Q: What does r2SCAN give for Ba2PtInO6 in R-3m?
A: The volume of the conventional unit cell (hexagonal axes) is 887.4 Å³ and the number of atoms in the cell is 60.

Q: What does r2SCAN give for ordered ZnSe0.5Te0.5 in P2, #3?
A: The volume of the conventional unit cell is 278.6 Å³, the number of atoms in the cell is 12 and the volume per atom is 23.22 Å³.

Task: estimate the r2SCAN result for BaIn2Ga4 in Immm.
Answer: volume of the conventional unit cell (14 atoms) 340.6 Å³

Task: estimate the r2SCAN result for TiPdCu2 in Pmmn.
Answer: volume of the conventional unit cell 107.2 Å³, number of atoms in the cell 8 and volume per atom 13.40 Å³

Task: estimate the r2SCAN+rVV10 result for strontium stannate in C2/m, #12.
Answer: volume of the conventional unit cell (20 atoms) 294.6 Å³

Task: estimate the PET-OMAD-S (machine-learned potential) result for BaYAgTe3 in Cmcm, #63.
Answer: volume of the conventional unit cell (24 atoms) 746.2 Å³

Task: estimate the PBEsol result for Au5Pt in P-62m, #189.
Answer: volume of the conventional unit cell (6 atoms) 100.0 Å³ and volume per atom 16.67 Å³

Q: What does r2SCAN give for discandium carbide in P-3m1, #164?
A: The volume of the conventional unit cell is 54.15 Å³ and the number of atoms in the cell is 3.

Q: What does PET-OMat-S (machine-learned potential) give for AlGaN2 in R-3m, #166?
A: The volume of the conventional unit cell (hexagonal axes) is 108.9 Å³, the number of formula units Z is 3 and the volume per atom is 9.074 Å³.

Task: estimate the r2SCAN result for Ca3Hf2NbN6 in C2/m, #12.
Answer: volume of the conventional unit cell (24 atoms) 303.4 Å³

Task: estimate the SCAN result for La3SnO in Pm-3m, #221.
Answer: volume of the conventional unit cell 128.0 Å³, number of atoms in the cell 5 and volume per atom 25.60 Å³

Task: estimate the LAK result for RbK2H2F in I4/mmm, #139.
Answer: volume of the conventional unit cell (12 atoms) 263.4 Å³ and volume per atom 21.95 Å³

Task: estimate the PET-OMAD-S+D3(BJ) (machine-learned potential) result for Cs2LuAgI6 in Fm-3m.
Answer: volume of the conventional unit cell 1552 Å³ and number of atoms in the cell 40

Q: What does r2SCAN give for CsNaMgSe2 in P-4m2?
A: The volume of the conventional unit cell (5 atoms) is 162.5 Å³ and the volume per atom is 32.50 Å³.

Q: What does r2SCAN give for B11 ZrAg in P4/nmm?
A: The volume of the conventional unit cell (4 atoms) is 80.04 Å³.

Task: estimate the PBE result for gallium(III) chloride in C2/m, #12.
Answer: volume of the conventional unit cell (Z = 4) 602.1 Å³